DFT results

## ordered Zr₀.₅Ti₀.₅Cu (space group Fm3̄m, No. 225)
r²SCAN results
per-atom electron population of the occupied Zr(4d) states: 3.4
centroid of the occupied Zr 4d PDOS (E_F = 0): -2.14 eV
per-atom electron population of the occupied Ti(3d) states: 2.9
centroid of the occupied Ti 3d PDOS (E_F = 0): -1.52 eV
per-atom electron population of the occupied Cu(3d) states: 9.6
centroid of the occupied Cu 3d PDOS (E_F = 0): -3.39 eV

## ZnSnP₄O₁₂ (space group C2/c, No. 15)
r²SCAN results
per-atom electron population of the occupied P(3p) states: 1.1
mean energy of the filled phosphorus 3p states measured from the valence band edge: -7.01 eV
per-atom electron population of the occupied O(2p) states: 4.9
mean energy of the filled oxygen 2p states measured from the valence band edge: -4.40 eV

## C₄H₆O₄Zn (space group P2₁/c, No. 14)
r2SCAN+rVV10 results
per-atom electron population of the occupied Zn(3d) states: 9.9
mean energy of the filled zinc 3d states measured from the valence band edge: -3.80 eV
per-atom electron population of the occupied H(1s) states: 0.6
mean energy of the filled hydrogen 1s states measured from the valence band edge: -3.98 eV
per-atom electron population of the occupied C(2p) states: 2.5
mean energy of the filled carbon 2p states measured from the valence band edge: -4.34 eV

## langbeinite-type Tl₂Mg₂Mo₃O₁₂
r²SCAN results
per-atom electron population of the occupied O(2p) states: 4.8
mean energy of the filled oxygen 2p states measured from the valence band edge: -1.74 eV

## Bi4SnTe7 (space group P-3m1)
r2SCAN+rVV10 results
per-atom electron population of the occupied Te(5s) states: 1.9
mean energy of the filled tellurium 5s states measured from the valence band edge: -10.90 eV
per-atom electron population of the occupied Te(5p) states: 4.3
mean energy of the filled tellurium 5p states measured from the valence band edge: -2.41 eV

## Y₃Rh₄B₄C₃ (space group I4/mmm, No. 139)
r²SCAN results
per-atom electron population of the occupied Y(4d) states: 1.7
centroid of the occupied Y 4d PDOS (E_F = 0): -2.91 eV
per-atom electron population of the occupied Rh(4d) states: 8.2
centroid of the occupied Rh 4d PDOS (E_F = 0): -2.66 eV
per-atom electron population of the occupied B(2p) states: 2.4
centroid of the occupied B 2p PDOS (E_F = 0): -4.48 eV

## Ti₂NbZn₃ (space group P4/mmm, No. 123)
r²SCAN results
per-atom electron population of the occupied Ti(3d) states: 3.2
centroid of the occupied Ti 3d PDOS (E_F = 0): -1.47 eV
per-atom electron population of the occupied Nb(4d) states: 4.7
centroid of the occupied Nb 4d PDOS (E_F = 0): -1.93 eV
per-atom electron population of the occupied Zn(3d) states: 9.9
centroid of the occupied Zn 3d PDOS (E_F = 0): -7.24 eV

## K₃AsO₃Se (space group P2₁/m, No. 11)
r²SCAN results
per-atom electron population of the occupied O(2p) states: 5.0
mean energy of the filled oxygen 2p states measured from the valence band edge: -2.18 eV
per-atom electron population of the occupied Se(4p) states: 4.9
mean energy of the filled selenium 4p states measured from the valence band edge: -0.77 eV

## V₆WGe (space group Pm3̄, No. 200)
r²SCAN results
per-atom electron population of the occupied V(3d) states: 4.0
centroid of the occupied V 3d PDOS (E_F = 0): -1.62 eV
per-atom electron population of the occupied W(5d) states: 5.1
centroid of the occupied W 5d PDOS (E_F = 0): -2.44 eV
per-atom electron population of the occupied Ge(4s) states: 1.4
centroid of the occupied Ge 4s PDOS (E_F = 0): -9.67 eV

## EuCrF₅ (space group P2₁/c, No. 14)
r2SCAN+U results
per-atom electron population of the occupied Eu(5d) states: 0.7
centroid of the occupied Eu 5d PDOS (E_F = 0): -7.06 eV
per-atom electron population of the occupied Eu(4f) states: 6.6
centroid of the occupied Eu 4f PDOS (E_F = 0): -0.46 eV
per-atom electron population of the occupied Cr(3d) states: 4.0
centroid of the occupied Cr 3d PDOS (E_F = 0): -4.18 eV

## C₅H₁₁NO₅ (space group Cc, No. 9)
r2SCAN+rVV10 results
per-atom electron population of the occupied C(2p) states: 2.5
mean energy of the filled carbon 2p states measured from the valence band edge: -4.85 eV
per-atom electron population of the occupied H(1s) states: 0.6
mean energy of the filled hydrogen 1s states measured from the valence band edge: -5.67 eV
per-atom electron population of the occupied O(2p) states: 4.8
mean energy of the filled oxygen 2p states measured from the valence band edge: -2.91 eV

## Y₂Sc₂Ge₂C (space group I4/mmm, No. 139)
r²SCAN results
per-atom electron population of the occupied Y(4d) states: 1.9
per-atom electron population of the occupied Sc(3d) states: 1.8
per-atom electron population of the occupied Ge(4s) states: 1.4
centroid of the occupied Ge 4s PDOS (E_F = 0): -8.47 eV
per-atom electron population of the occupied Ge(4p) states: 3.4
centroid of the occupied Ge 4p PDOS (E_F = 0): -2.19 eV